compound, space group, method, result
trigonal AcGeRuO6, P-31c, r2SCAN, magnitude of C_Q(O) 3.48 MHz; highest NQR transition frequency for O 0.936 MHz
trigonal Pt2ZrO6, P-31m, r2SCAN, magnitude of C_Q(O) 8.48 MHz; highest NQR transition frequency for O 2.50 MHz
monoclinic MnPuO4(OH)2, Cm, r2SCAN+U, magnitude of C_Q(H) 0.180 MHz; highest NQR transition frequency for H 0.143 MHz
monoclinic Rb2NaTlBr6, P21/c, r2SCAN+rVV10, magnitude of C_Q(Na) 0.370 MHz; highest NQR transition frequency for Na 0.198 MHz; principal EFG component V_zz at the Tl site 2.33 ×10²¹ V/m²; asymmetry parameter of the electric field gradient at Tl 0.29
orthorhombic TiAuZnAl, Pmmm, r2SCAN, magnitude of C_Q(Zn) 10.1 MHz; highest NQR transition frequency for Zn 2.80 MHz; principal EFG component V_zz at the Al site 2.21 ×10²¹ V/m²; asymmetry parameter of the electric field gradient at Al 0.27; magnitude of C_Q(Al) 7.85 MHz; highest NQR transition frequency for Al 2.32 MHz
monoclinic Sc2Mn3Ni, C2/m, r2SCAN, magnitude of C_Q(Ni) 7.38 MHz; highest NQR transition frequency for Ni 4.09 MHz
tetragonal AgPbInF6, P42nm, r2SCAN, magnitude of C_Q(In) 65.5 MHz; highest NQR transition frequency for In 10.2 MHz
hexagonal HoCuGe, P63/mmc, r2SCAN, magnitude of C_Q(Ge) 2.85 MHz; highest NQR transition frequency for Ge 0.476 MHz